rubidium mercury tin selenide (Rb₂HgSnSe₄) in I-42m, no. 121 by strained cells' stresses (r2SCAN+rVV10) -> input longitudinal modulus for the AMSET calculation 43 GPa
indium tin selenide (InSn₅Se₆) in C2/m, no. 12 by r2SCAN+rVV10 -> bare Drude plasma energy 2.83 eV, smallest principal Drude plasma energy ħω_p 2.66 eV, energy of the lowest plasmon mode 15.40 eV, opaque-surface solar absorptance α_sol 45 %, daylight transmittance of a 10 nm film 12 %, width of the energy range where the principal components of Re ε differ in sign 0.00 eV
NiSi₃P₄(100) with a NiGe(001) overlayer by r2SCAN+rVV10 (remark: this method failed a lab check: work of separation) -> ideal work of separation (W_sep) 2.01 J m⁻²
lithium protactinium iridium oxide (Li₂PaIrO₆) in R-3, no. 148 by r2SCAN -> absolute value of eQV_zz/h at the oxygen nucleus 5.19 MHz, highest pure quadrupole resonance frequency of oxygen 1.54 MHz
potassium molybdenum sulfide (KMo₃S₃) in P6₃/m, no. 176 by r2SCAN+rVV10 -> electronic density of states at the Fermi level N(EF) 0.007 per eV per atom
Ba₃Au₄In₄ intermetallic in Immm, no. 71 by r2SCAN -> In 5p orbital occupancy per atom 2.4, DOS-weighted average of E − EF over occupied In 5p states -2.75 eV
lanthanum silver telluride (La₅AgTe₄) in Immm, no. 71 by r2SCAN+rVV10 -> elastic stiffness constant C11 91.6 GPa, elastic stiffness constant C12 14.6 GPa, elastic stiffness constant C13 65.6 GPa, elastic stiffness constant C22 144 GPa, elastic stiffness constant C23 16.7 GPa, elastic stiffness constant C33 90.1 GPa
rhodium gallium silicide (Rh₅Ga₂Si) in Pbam, no. 55 by r2SCAN -> bare Drude plasma energy 2.80 eV, smallest principal Drude plasma energy ħω_p 2.21 eV, energy of the lowest plasmon mode 20.24 eV, opaque-surface solar absorptance α_sol 39 %, daylight transmittance of a 10 nm film 16 %, width of the energy range where the principal components of Re ε differ in sign 0.00 eV
WC-type CCr by r2SCAN -> electrical resistivity of a square nanowire 8 nm wide at room temperature (r2SCAN, with any SOC correction) 15.6 μΩ-cm, τ_Drude (300 K, r2SCAN, SOC-corrected where applicable) 25.1 fs, Ziman resistivity ρe-ph at T = 77 K (r²SCAN plus SOC correction, if any) 0.29 μΩ-cm, r²SCAN intraband plasma frequency with spin-orbit coupling correction, if any 3.87 eV, phonon-limited TCR at room temperature (r2SCAN, including any SOC correction) 0.588 % per K, resistivity anisotropy ρ_max/ρ_min (r2SCAN, with any spin-orbit correction) 1.37
molybdenum nickel silicide (MoNiSi) in Pnma, no. 62 by r2SCAN+rVV10 -> calculated energy band gap 0.00 eV
ZrPd₅In intermetallic in P4/mmm, no. 123 by SG4 -> single-crystal elastic constant C33 189.3 GPa, single-crystal elastic constant C44 81.75 GPa, Poisson's ratio (Voigt–Reuss–Hill average) 0.325, speed of sound (longitudinal, polycrystalline) 4.761 km s⁻¹, transverse sound velocity vt of the polycrystalline aggregate 2.426 km s⁻¹, Debye temperature from elastic constants 314.7 K
MgFe₂Rh₃ intermetallic in P4/mmm, no. 123 by r2SCAN -> electronic density of states at the Fermi level N(EF) 0.13 per eV per atom
B₄CaSe₇ in Pmn2₁, no. 31 by r2SCAN -> E(VB) − E(VB−1) 0.00 eV
MgZr5Co6 in Immm by r2SCAN with spin–orbit coupling -> spin magnetization 0.27 T
MoSe₆Te₂W₃ in R3m, no. 160, temperature: 300 by r2SCAN+rVV10 -> c-axis κ_lat at room temperature from first-principles Boltzmann transport (r²SCAN) 2.04 W/(m K)
vanadium tungsten silicide (V₃W₃Si₂) in R32, no. 155 by r2SCAN+rVV10 -> crystallographic density Dx 11.57 g cm⁻³, energy relative to competing phases -9 meV atom⁻¹, cohesive energy per atom 6.61 eV/atom, N(EF) 0.37 per eV per atom
PdTiO4 in I41md, Pd vacancy, in equilibrium with the phases into which the crystal would decompose by r2SCAN with HSE06 band edges -> energy of formation for net charge +2 with the electron chemical potential at the VBM 2.95 eV, energy of formation for net charge 0 with the electron chemical potential at the VBM 4.51 eV, energy of formation for net charge -4 with the electron chemical potential at the VBM 9.27 eV
aluminum molybdenum nitride (AlMo₂N₅) in P-3, no. 147 by r2SCAN -> crystallographic density Dx 4.25 g cm⁻³, energy relative to competing phases 49 meV atom⁻¹, cohesive energy per atom 5.54 eV/atom
ZrAu₂Zn₆ intermetallic in C2/m, no. 12 by r2SCAN -> L* (CIELAB colour) 82, CIELAB a* (+ red, − green) 1, b* coordinate in CIELAB colour space -1, C*ab 2
amorphous Si50B45Al5 oxide by r2SCAN+rVV10 (remark: a learned potential made the glass; the cells have voids) -> minimum thermal conductivity κ_min at room temperature from the Cahill model 0.98 W/(m K), high-temperature limit of the Cahill-Pohl minimum thermal conductivity 1.1 W/(m K), vL 5.20 km s⁻¹, transverse sound velocity vt 3.07 km s⁻¹
barium zinc tungsten oxide (Ba₂ZnWO₆) in Fm-3m, no. 225 by r2SCAN -> formation energy per atom -2.71 eV/atom
C16H10Cl4O6Zn in P-1 by r2SCAN -> non-SOC r2SCAN band gap 3.43 eV
BaMnGa2Ge in P4/mmm, +2.4% biaxial strain in the (100) plane by AM05 -> average volume per atom 21.2 Å³/atom
beryllium bromide (BeBr₂) in Ibam, no. 72, holes by HSE06 with spin–orbit coupling -> Seebeck coefficient at 600 K and a carrier concentration of 1e+18 cm⁻³ 778 uV/K, Seebeck coefficient at 600 K and a carrier concentration of 1e+19 cm⁻³ 580 uV/K, Seebeck coefficient at 600 K and a carrier concentration of 1e+20 cm⁻³ 383 uV/K, Seebeck coefficient at 600 K and a carrier concentration of 1e+21 cm⁻³ 195 uV/K
barium chromium oxide (Ba₃Cr₂O₈) in C2, no. 5 by r2SCAN+U -> bulk modulus K 79 GPa
magnesium hafnium phosphide (MgHf₂P₃) in P-3m1, no. 164 by r2SCAN -> volume-normalised absorption cross-section of a small spherical particle in water over 400–700 nm 11 μm²/μm³, volume-normalised absorption cross-section of a small spherical particle in water over 700–1350 nm 8.8 μm²/μm³
Au₂SSe in Cm, no. 8 by r2SCAN+rVV10 -> √⟨u_a²⟩ of S at 298 K 0.131 Å, RMS atomic displacement (S, b axis, 298 K) 0.107 Å, r.m.s. amplitude of thermal vibration of S along the c-axis at T = 298 K 0.118 Å
Ti₃AlC₂ contact to 6H-SiC(000-1) by r2SCAN with HSE06 band edges (remark: this method failed its lab check) -> n-type Schottky barrier 0.32 eV, p-type Schottky barrier 2.59 eV
barium tin telluride (BaSnTe₂) in P4/mmm, no. 123 by HSE06 -> calculated minimum direct band gap 0.97 eV, calculated band gap with SOC 0.74 eV, calculated minimum direct band gap with spin-orbit coupling 0.74 eV
LaAu in P63/mmc by r2SCAN -> average volume per atom 30.4 Å³/atom
S₆Si₂Sn in C2/c, no. 15 by HSE06 -> calculated energy band gap 2.72 eV
MgPtAu2 in I-4m2 by r2SCAN -> formation energy per atom -0.47 eV/atom